Simulation summary

Q: What does DFT-r2SCAN give for orthorhombic InTa$_{3}$C (Cmcm, No. 63)?
A: The unit cell volume (20 atoms) is 320.8 Å³.

Q: What does WC give for trigonal PbSbAsO$_{6}$ (P312, No. 149)?
A: The unit cell volume is 124.1 Å³, the number of atoms in the cell is 9 and the volume per atom is 13.79 Å³.

Task: estimate the r2SCAN+rVV10 result for monoclinic SnPbP$_{4}$N$_{8}$ (Pc, No. 7).
Answer: unit cell volume (28 atoms) 361.2 Å³ and volume per atom 12.90 Å³

Q: What does DFT-r2SCAN give for tetragonal Ru$_{5}$Hf$_{2}$B$_{2}$As (P4/mbm, No. 127)?
A: The unit cell volume (20 atoms) is 263.2 Å³.

Task: estimate the DFT-PBE result for MgZnO2 (Pmn21).
Answer: unit cell volume 196.2 Å³ and number of atoms in the cell 16

Q: What does DFT-PBEsol give for rhombohedral HgNa (R-3m, No. 166) (remark: doubtful: it relaxed to a cell whose proportions differ from the given one's by over 8%)?
A: The unit cell volume (hexagonal axes) is 150.8 Å³, the number of atoms in the cell is 6 and the volume per atom is 25.14 Å³.

Q: What does DFT-r2SCAN give for Cd3Be2O5 (I4/mmm)?
A: The unit cell volume is 205.4 Å³ and the number of formula units Z is 2.

Q: What does DFT-r2SCAN give for orthorhombic Sr$_{2}$Li$_{3}$SbO$_{6}$ (Fddd, No. 70)?
A: The unit cell volume is 1197 Å³ and the number of atoms in the cell is 96.

Q: What does DFT-r2SCAN give for Na2AuSb (Cmcm)?
A: The unit cell volume (Z = 4) is 411.2 Å³.

Task: estimate the r2SCAN+U result for rhombohedral MoGaO$_{3}$ (R3m, No. 160).
Answer: unit cell volume (hexagonal axes, Z = 3) 167.8 Å³

Q: What does DFT-HSE06 give for cubic PtHf$_{3}$ (Pm-3n, No. 223)?
A: The unit cell volume is 157.0 Å³ and the number of formula units Z is 2.

Q: What does DFT-PBEsol give for BaCdF4 (R-3m)?
A: The unit cell volume (hexagonal axes, Z = 3) is 291.4 Å³ and the volume per atom is 16.19 Å³.

Q: What does DFT-PBEsol give for rhombohedral Cu$_{3}$Sr$_{2}$Ge (R-3m, No. 166)?
A: The unit cell volume (hexagonal axes, 18 atoms) is 343.5 Å³.

Q: What does r2SCAN+SOC give for tetragonal Al$_{2}$AgTi (I-4m2, No. 119)?
A: The unit cell volume (8 atoms) is 129.5 Å³.

Task: estimate the r2SCAN+rVV10 result for C9H7N3O (C2/c).
Answer: unit cell volume 1514 Å³, number of atoms in the cell 160 and volume per atom 9.460 Å³

Task: estimate the DFT-r2SCAN result for tetragonal barium metaniobate (P4mm, No. 99).
Answer: unit cell volume 131.2 Å³ and number of atoms in the cell 9